Calculated properties

Within r2SCAN, rhombohedral BaPdZnAl (R3m) is found to have a principal EFG component V_zz at the Al site of 3.58 ×10²¹ V/m², an asymmetry parameter of the electric field gradient at Al of 0.00, an Al quadrupolar coupling constant C_Q (absolute value) of 12.7 MHz and a maximum aluminum nuclear quadrupole resonance (NQR) frequency of 3.81 MHz. Within r2SCAN, tetragonal Fe2NiPt3 (P4/mmm) is found to have a principal EFG component V_zz at the Fe site of 2.28 ×10²¹ V/m², an asymmetry parameter of the electric field gradient at Fe of 0.00 and an asymmetry parameter of the electric field gradient at Ni of 0.00. monoclinic CuAuTeSe3 (P2_1/m) was studied in r2SCAN, where its principal EFG component V_zz at the Cu site equals -1.25 ×10²¹ V/m², its asymmetry parameter of the electric field gradient at Cu equals 0.27, its Cu quadrupolar coupling constant C_Q (absolute value) equals 6.67 MHz, its maximum copper nuclear quadrupole resonance (NQR) frequency equals 3.37 MHz, its principal EFG component V_zz at the Te site equals -45.8 ×10²¹ V/m² and its asymmetry parameter of the electric field gradient at Te equals 0.22. Within r²SCAN+U, trigonal GdFeTeO6 (P-31c) is found to have a principal EFG component V_zz at the Gd site of -6.28 ×10²¹ V/m², an asymmetry parameter of the electric field gradient at Gd of 0.00, a Gd quadrupolar coupling constant C_Q (absolute value) of 193 MHz, a maximum gadolinium nuclear quadrupole resonance (NQR) frequency of 96.4 MHz, a principal EFG component V_zz at the Fe site of 2.53 ×10²¹ V/m² and an asymmetry parameter of the electric field gradient at Fe of 0.01.